Calculated properties

Ag2PuBr6 (P21/c) was studied in r2SCAN+rVV10, where its absolute value of the spin moment μS at the Pu site (SOC included) equals 3.87 μB and its total spin mag. moment incl. SO coupling equals 3.86 μB per formula unit.
The (101) surface of LaSbS (P4/nmm) (ending in S over Sb) was studied in r2SCAN+rVV10, where its azimuthally averaged tensile surface stress equals 0.8 N/m.
Within r2SCAN+rVV10, C12H12Br2CdN4O6 (Fdd2) is found to have a ΔHf of -0.18 eV atom⁻¹.
Within r²SCAN, NaPd6Ag (P63/mmc) is found to have a cell volume per atom of 15.5 A^3/atom.
HfS3 (P21/m) (+3.6% shear deformation between [100] and [010]) was studied in MACE-MPA-0+D3(BJ) (machine-learned potential), where its lowest q = 0 optical phonon frequency ν_opt (minus sign if imaginary) equals 64.91 1/cm.
Within GGA-PBEsol, PdNiSn2 (P4mm) is found to have a N(E) within ~0.2 eV of EF of 0.367 states/eV per atom and a mean magnitude of the group velocity on the Fermi surface of 6.248 10⁵ m/s.
Al2P2Se6 (R3) was studied in r2SCAN+rVV10, where its cell volume per atom equals 22.8 A^3/atom.
CaC (Immm) was studied in r²SCAN, where its cell volume per atom equals 17.4 A^3/atom.
Within rev-vdW-DF2, Hf2V2SSe7 (P3m1) (remark: doubtful: the cell isn't fully relaxed) is found to have a computed VBM–CBM gap of 0.00 eV.
The zirconium-vacancy pair (Zr(Sc)–v(Sc)) in bixbyite Sc2O3 was studied in HSE (remark: shallow levels aren't counted), where its lowest stable charge state equals -2 e.
Within r²SCAN, ScNiRhPd (Pmmm) is found to have an electron occupation of the 3d subshell per scandium atom of 1.9, a DOS-weighted average of E − EF over occupied Sc 3d states of -2.56 eV, an electron occupation of the 3d subshell per nickel atom of 8.8, a DOS-weighted average of E − EF over occupied Ni 3d states of -1.72 eV, an electron occupation of the 4d subshell per rhodium atom of 8.4 and a DOS-weighted average of E − EF over occupied Rh 4d states of -2.30 eV.
Within r²SCAN, TaRhPd (Cmcm) is found to have a computed VBM–CBM gap of 0.00 eV.